Computed values

formula; symmetry; system; method; remark; S (900 K, doping 1e+18 cm⁻³) [μV/K]; S (900 K, doping 1e+19 cm⁻³) [μV/K]; S (900 K, doping 1e+20 cm⁻³) [μV/K]; S (900 K, doping 1e+21 cm⁻³) [μV/K]
ordered CuIn0.5Ga0.5S2; I-42m; p-type transport; r2SCAN + spin-orbit coupling; The undoped crystal's own electrons and holes change the coefficient by 10 μV/K or more up to 10¹⁸ per cm³ at 600 K and up to 10¹⁹ at 900 K, and the second set's often at heavier doping and lower temperature too. Those values, of which some even have their sign reversed, hang on the gap, and on giving electrons and holes the same relaxation time. r2SCAN usually makes a gap too narrow. HSE06 gives these bands a gap of 1.42 eV; -127; 438; 361; 183